Computed values

When the (001) surface of CrMn7Si2B3 in Pmmn is calculated with DFT-r2SCAN (remark: on the Mn side of (001), nearest to Mn), the barrier to splitting gaseous N2 in r2SCAN is 0.00 eV.